LaFe2B2 [I4/mmm]
functional: r2SCAN meta-GGA
states at the Fermi level: 0.45 per eV per atom

CrFeCo14 [P4/mmm]
functional: r2SCAN meta-GGA
states at the Fermi level: 0.65 per eV per atom

PtZnGe [P4/nmm]
functional: r2SCAN meta-GGA
states at the Fermi level: 0.28 per eV per atom

Lu2RuRh [Fm-3m]
functional: r2SCAN meta-GGA
states at the Fermi level: 0.43 per eV per atom

Y3Ga9Al2 [Immm]
functional: r2SCAN meta-GGA
states at the Fermi level: 0.24 per eV per atom

CaAg4Al8 [I4/mmm]
functional: r2SCAN meta-GGA
states at the Fermi level: 0.24 per eV per atom

YMn4P2 [P42/mnm]
functional: r2SCAN meta-GGA
states at the Fermi level: 0.63 per eV per atom

NbFeAl [P-62m]
functional: r2SCAN meta-GGA
states at the Fermi level: 0.34 per eV per atom

Ti2PdIn [P4/mmm]
functional: r2SCAN meta-GGA
states at the Fermi level: 0.49 per eV per atom

La2VPt3Ge4 [P-4m2]
functional: r2SCAN meta-GGA
states at the Fermi level: 0.27 per eV per atom

Ba4Ir2CuZn [P-6m2]
functional: r2SCAN+rVV10
states at the Fermi level: 0.72 per eV per atom

YCuZn4 [Pmma]
functional: r2SCAN meta-GGA
states at the Fermi level: 0.40 per eV per atom

Mg2Pd2CuZn5 [P4/mbm]
functional: r2SCAN meta-GGA
states at the Fermi level: 0.30 per eV per atom

Mo3Sb7 [Im-3m]
functional: r2SCAN meta-GGA
states at the Fermi level: 0.90 per eV per atom

Th2Ni17-type Lu2Fe17 [P63/mmc]
functional: r2SCAN meta-GGA
states at the Fermi level: 0.53 per eV per atom

Ba2CaLaSe4 [P2/m]
functional: r2SCAN+rVV10
states at the Fermi level: 0.27 per eV per atom